First-principles data

BaBi2O6 (P-31m) / r²SCANh / magnetic moment: 0.00 μB/formula unit
Fe3SnS2 (P6_3/mmc) / DFT (LDA) (remark: another spin order may be lower) / magnetic moment: 6.10 μB per formula unit
Ca2ZnF6 (P-31m) / r²SCAN+rVV10 / net magnetic moment: 0.00 μB per formula unit
ScCuGe (P-62m) / DFT-PBE / total magnetic moment: 0.00 μB per formula unit